Simulation summary

1. CaB₄O₆F₂ (space group P1̄, no. 2): r2SCAN shifted to the HSE06 gap zero-frequency electronic refractive index 1.49, high-frequency relative permittivity 2.22, optical constant n at 589 nm 1.50, static electronic birefringence 0.076, birefringence at a wavelength of 589 nm 0.078, ν_d 91
2. CaSe₂O₆ (space group P2₁/c, no. 14): r2SCAN shifted to the HSE06 gap zero-frequency electronic refractive index 1.71, high-frequency relative permittivity 2.92, optical constant n at 589 nm 1.74, static electronic birefringence 0.089, birefringence at a wavelength of 589 nm 0.099, ν_d 36
3. C₁₅H₁₇NO₂S (space group P1̄, no. 2): r2SCAN+rVV10 shifted to the HSE06 gap zero-frequency electronic refractive index 1.74, high-frequency relative permittivity 3.03, optical constant n at 589 nm 1.78, static electronic birefringence 0.242, birefringence at a wavelength of 589 nm 0.269, ν_d 24
4. Cs2BiBr5 (space group Pnma): r2SCAN shifted to the HSE06 gap with spin–orbit coupling zero-frequency electronic refractive index 2.04, high-frequency relative permittivity 4.17, optical constant n at 589 nm 2.20, static electronic birefringence 0.052, birefringence at a wavelength of 589 nm 0.087, ν_d 6.7
5. strontium hafnium oxide (Sr₂HfO₄) (space group I4₁/acd, no. 142): r2SCAN shifted to the HSE06 gap zero-frequency electronic refractive index 1.90, high-frequency relative permittivity 3.62, optical constant n at 589 nm 1.94, static electronic birefringence 0.029, birefringence at a wavelength of 589 nm 0.031, ν_d 40
6. sodium nickel fluoride (Na₂NiF₅) (space group C2/c, no. 15): r2SCAN+U shifted to the HSE06 gap zero-frequency electronic refractive index 1.49, high-frequency relative permittivity 2.22, optical constant n at 589 nm 1.51, static electronic birefringence 0.102, birefringence at a wavelength of 589 nm 0.113, ν_d 30
7. potassium vanadium bromide (KVBr₃) (space group P6₃/mmc, no. 194): r2SCAN+U+rVV10 shifted to the HSE06 gap zero-frequency electronic refractive index 1.83, high-frequency relative permittivity 3.34, optical constant n at 589 nm 1.87, static electronic birefringence 0.042, birefringence at a wavelength of 589 nm 0.050, ν_d 31
8. calcium bismuth iodide (Ca₄BiI₅) (space group C2/m, no. 12): r2SCAN+rVV10 shifted to the HSE06 gap zero-frequency electronic refractive index 2.18, high-frequency relative permittivity 4.76, optical constant n at 589 nm 2.38, static electronic birefringence 0.040, birefringence at a wavelength of 589 nm 0.171, direct absorption onset at α = 1 μm⁻¹ 2.02 eV